Calculated properties

LaSr4 (space group R-3m, #166) by DFT-PBEsol => cell volume V (hexagonal axes) 708.0 Å³, number of formula units Z 3
LiSiNO (space group Pca21) by PET-OMAD-S (machine-learned potential) => unit-cell volume (Z = 4) 157.3 Å³
ZrTi2C (space group Cmmm, #65) by r2SCAN+rVV10+SOC => cell volume V (8 atoms) 126.5 Å³
DyBO3 (space group R-3c) by DFT (r2SCAN) => unit cell volume (hexagonal axes) 355.5 Å³, number of formula units Z 6